Computed values

YPd2Al [P63/mmc] was studied in r2SCAN, where its cell volume (8 atoms) equals 149.8 Å³.